orthorhombic KAg3O2 (potassium silver oxide) (Ibam) was studied in r2SCAN shifted to the HSE06 gap, where its theoretical absorption onset relative to the band gap equals 0.89 eV, its energy at which direct absorption first reaches 10 per micrometre equals 3.42 eV, its direct optical absorption coefficient α at λ = 589 nm equals 0.24 per μm and its ideal solar conversion efficiency of a 0.5 micron thick PV cell without phonon-assisted absorption equals 10.1 %. Bi3W2SbO12 (P1) was studied in DFT (r2SCAN), where its average net Bader charge per Bi atom equals 2.01 e, its average net Bader charge per W atom equals 3.11 e, its average net Bader charge per Sb atom equals 2.01 e and its average net Bader charge per O atom equals -1.19 e. Within hybrid DFT (HSE06), PaZrBr5 (P21/m) is found to have a theoretical band gap of 0.22 eV. Sr2RhTeO6 (C2/m) was studied in DFT (r2SCAN), where its average net Bader charge per Sr atom equals 1.62 e, its average net Bader charge per Rh atom equals 0.93 e, its average net Bader charge per Te atom equals 3.32 e and its average net Bader charge per O atom equals -1.25 e. triclinic Na14LiCuSi16O16N16 (P1) (spin-restricted) was studied in DFT (r2SCAN), where its E_f equals -1.87 eV/atom. cubic platinum diselenide (PtSe2) (Fd-3m) was studied in DFT (PBEsol), where its frequency of the lowest Γ-point optical mode (negative values denote imaginary frequencies) equals 67.08 1/cm. monoclinic La2O2(O2) (C2/m) was studied in DFT (r2SCAN), where its distance between nearest oxygen atoms equals 1.48 Å and its nearest-neighbour La–O distance equals 2.41 Å. Within r2SCAN+U shifted to the HSE06 gap, monoclinic Na6Ni3MnSb2O12 (P2) is found to have a refractive index at 589 nm normal to the ab plane of 1.81, a refractive index n along [010] at λ = 589 nm of 1.90 and a n (E ∥ a, λ = 589 nm) of 1.91. Within DFT (r2SCAN), tetragonal Sr3CaMn2O5S2 (I-4m2) (at 600 kelvin) is found to have a phonon frequency below which 50% of the heat is carried of 66 1/cm and a phonon frequency below which 90% of the heat is carried of 292 1/cm. Neutral antisite Al on the Mo sublattice (Al_Mo) in trigonal Mo-Al compound Mo2Al (P-3m1) (27-atom host supercell, Al-rich regime) was studied in hybrid DFT (HSE06) (remark: doubtful: it includes the strain energy of another functional's geometry), where its formation enthalpy equals -0.25 eV. Eu2Mo3O12 (C2/c) was studied in DFT (r2SCAN), where its elastic stiffness C44 equals 29.8 GPa, its elastic stiffness C55 equals 31.8 GPa, its elastic stiffness C66 equals 33.4 GPa, its elastic stiffness C15 equals -8.7 GPa, its elastic stiffness C25 equals -3.8 GPa and its elastic stiffness C35 equals 10.8 GPa. Mobile electrons in rhombohedral calcium cyanate (CaC2O2N2) (R3c) was studied in HSE06+SOC, where its 900 K Seebeck coefficient when doped to 1e+18 carriers per cubic centimeter equals -796 μV/K, its 900 K Seebeck coefficient when doped to 1e+19 carriers per cubic centimeter equals -597 μV/K, its 900 K Seebeck coefficient when doped to 1e+20 carriers per cubic centimeter equals -398 μV/K and its 900 K Seebeck coefficient when doped to 1e+21 carriers per cubic centimeter equals -198 μV/K. Within r2SCAN+rVV10, monoclinic Sr2OBrCl (C2/m) is found to have a mean Bader atomic volume of strontium of 19.1 Å^3, a mean Bader atomic volume of oxygen of 18.3 Å^3, a mean Bader atomic volume of bromine of 38.8 Å^3 and a mean Bader atomic volume of chlorine of 35.5 Å^3. Within DFT (r2SCAN), rhombohedral Na6CdF12 (sodium cadmium fluoride) (R-3) is found to have a plasma frequency of 0.85 eV, a Fermi-surface rms average of vF of 1.32 ×10⁵ m/s, a product of resistivity and mean free path of 92.2 ×10⁻¹⁶ Ω m², an ωp,min of 0.68 eV, a plasma frequency along the direction where it is highest of 0.92 eV and a best-axis ρλ of 79.6 ×10⁻¹⁶ Ω m². Ga2AsP(112) [zincblende (110)] on top of Dy2O3(110) was studied in r2SCAN+rVV10 with HSE06 band edges (remark: 4f levels left out), where its Ev(film) - Ev(substrate) equals 3.44 eV and its Ec(film) - Ec(substrate) equals -0.30 eV. orthorhombic Ti2MoIr3Si3 (titanium molybdenum iridium silicide) (Amm2) was studied in DFT (r2SCAN), where its density equals 10.95 g/cm³, its mean nearest-neighbor separation equals 2.470 Å, its lattice parameter a equals 3.794 Å, its b-axis lattice constant equals 10.68 Å, its c equals 6.382 Å and its mean nearest-neighbour (NN) distance of iridium for a coordination number of 12 equals 2.728 Å. rhombohedral Y3In3ZrSe8 (yttrium indium zirconium selenide) (R-3m) was studied in HSE06+SOC, where its undoped thermopower S at room temperature with relaxation time inversely proportional to the DOS equals 795 μV/K, its undoped thermopower S at 600 K with relaxation time inversely proportional to the DOS equals 420 μV/K and its undoped thermopower S at 900 K with relaxation time inversely proportional to the DOS equals 296 μV/K. Within DFT (r2SCAN), orthorhombic Sc4C2Sb (Cmcm) is found to have a slope of ln(magnetic moment) vs. ln(volume) of 0.35 and a K of 111 GPa. monoclinic Sc-Rh-Ga compound Sc2Rh3Ga2 (C2/m) was studied in DFT (r2SCAN), where its L* value equals 75, its a* equals 3, its yellowness (b*) equals 9 and its metric chroma C*ab equals 9. Within r2SCAN+rVV10, tetragonal KEuCu2Te4 (potassium europium copper telluride) (P4mm) is found to have a magnetic moment at the Eu site of 6.82 μ_B. Within r2SCAN with HSE06 band edges, antisite P on the In sublattice (P_In) in monoclinic InAl2P3 (indium aluminum phosphide) (Cc) (in the growth limit that most favours this defect) (remark: further charges may be stable) is found to have a defect formation energy at the valence band maximum (q = +2) of -0.26 eV, a defect formation energy at the valence band maximum (q = +1) of 0.77 eV and a defect formation energy at the valence band maximum (q = 0) of 2.12 eV. Within r2SCAN+rVV10, the (11-24) surface plane of hexagonal CsAgSe (cesium silver selenide) (P63/mmc) is found to have a VBM depth below vacuum of 3.68 eV. Within r2SCAN with hybrid band edges, Ga2AsP with an amorphous ZrxSi1−xO2 (x = 0.9) overlayer (remark: a learned potential made the glass; this method failed its lab check) is found to have a conduction band offset (insulator relative to the semiconductor) of 1.263 eV and a valence band offset (hole barrier) of 2.621 eV. orthorhombic dimanganese phosphide (Mn2P) (Pnma) was studied in r2SCAN+SOC, where its total spin magnetisation (μ₀M_spin) equals 1.65 T.